First-principles data

An isolated Mn impurity in Lu1 Pt2 Si1 (space group No. 62) was studied in r2SCAN (remark: it replaces Lu), where its dissolution enthalpy under solute-saturated conditions equals 0.35 eV, its ΔV equals -5.1 Å³ per solute atom and its solute magnetic moment equals 4.3 Bohr magnetons. Within r2SCAN, a dilute B dopant on a Si site in Dy1 Ru2 Si2 (space group No. 139) is found to have a dissolution enthalpy under solute-saturated conditions of 0.53 eV and a ΔV of -4.6 Å³ per solute atom. Within r2SCAN, an isolated As impurity in D024 TiPd3 (space group No. 194) (remark: it replaces Ti) is found to have a dissolution enthalpy under solute-saturated conditions of 0.77 eV and a ΔV of 1.6 Å³ per solute atom.